AM05 predicts that MgGeO₃ ilmenite has a volume of the unit cell (hexagonal axes, 30 atoms) of 293.9 Å³.